formula; space group; system; theory; remark; result
gallium(II) sulfide; C2/m, no. 12; calculated at 300 K; r²SCAN+rVV10; -; "median heat-carrier speed in the least thermally conductive direction 0.91 km/s; median relaxation time of heat-carrying phonons along the lowest-κ direction 41 ps"
Hf2FePdSb2; I-42d, no. 122; hole transport; r²SCAN with spin–orbit coupling; The undoped crystal's own electrons and holes change the coefficient by 10 μV/K or more up to 10¹⁹ per cm³ at 900 K, and the second set's often at heavier doping and lower temperature too. Those values hang on the gap, and on giving electrons and holes the same relaxation time. HSE06 gives these bands a gap of 1.20 eV; "max. power factor/τ (T = 300 K) 26 ×10¹⁰ W/(m K² s); max. power factor/τ (T = 600 K) 56 ×10¹⁰ W/(m K² s); max. power factor/τ (T = 900 K) 69 ×10¹⁰ W/(m K² s)"
Ba3(AsO4)2; R-3m; interstitial As; r²SCAN with HSE06 band edges; -; "zero-phonon transition energy for electron capture by the q = +3 defect 3.41 eV; structural relaxation energy after a defect of charge +3 captures an electron 2.36 eV; avg. phonon energy (e⁻ capture at q = +3) 36 meV; Huang–Rhys factor (lower bound) for electron capture in the +3 charge state 66.4; PL band maximum ħω_max for radiative capture of a CBM electron in charge state +3 1.05 eV"
FeNi7; Fm-3m, no. 225; double counting: fixed, kelvin: 600; r²SCAN+DMFT at 600 K with a fixed double counting, paramagnetic; -; "PM-state E_gap (DMFT) 0.0 eV; maximum persistent local magnetic moment along one axis in the paramagnetic state (DMFT) 2.59 Bohr magnetons; highest DMFT-calculated instantaneous local moment along the quantization axis 2.82 Bohr magnetons"
Ir2NiCu2Al5; Cm; +3% biaxial strain in the (010) plane; PET-OMAD-S (machine-learned potential); -; "strain-induced change in total energy 18.99 meV per atom; mean in-plane stress σ∥ (positive = tensile) 6.779 GPa"
Cs2HgSiTe4; I-42m, no. 121; -; r²SCAN+rVV10; -; "energy above the convex hull 6 meV per atom; E_coh per atom 2.82 eV per atom; ρ_calc 5.56 g/cm³; DFT+SOC formation energy -0.680 eV per atom"
ZrRhSb; F-43m; at 600 K; r2SCAN meta-GGA; -; "3rd-order/2nd-order force ratio in percent for thermal displacements with classical statistics 18; four-phonon share of heat-carrying phonon scattering in per cent 11; percentage of lattice thermal conductivity from wave-like tunnelling 1"
benavidesite (Pb4MnSb6S14); -; -; r2SCAN meta-GGA; -; "elastic modulus c11 42.9 GPa; elastic modulus c12 16.8 GPa; elastic modulus c13 25.6 GPa; elastic modulus c22 45.5 GPa; elastic modulus c23 19.6 GPa; elastic modulus c33 46.4 GPa"
MgZnO2; Cmmm; -0.5% biaxial strain in the (001) plane; DFT (PBEsol); -; "strain-induced change in total energy 0.384 meV per atom; mean in-plane stress σ∥ (positive = tensile) -0.612 GPa"
Ba2Gd(CO3)2F3; Pbcn, no. 60; -; r2SCAN meta-GGA; -; "electron DOS effective mass 41 m_0; 300 K effective density of conduction-band states NC 6.5e+21 cm^-3; energy distance to the next-lowest conduction band with the same spin orientation 0.00 eV; separation between the spin-up and spin-down conduction band minima 1.19 eV; hole mass 22 m_0; hole density-of-states effective mass 16 m_0"
silver thiophosphate; Pmn21, no. 31; (100)-plane biaxial strain: -1%; r2SCAN meta-GGA; -; "maximum first-shell bond length around sulfur 2.069 Å; strain perpendicular to the (100) plane 1.080 %"
Ca2LaAuTe4; P2/m, no. 10; -; DFT (PBEsol); -; mean atomic volume 30.8 Å^3/atom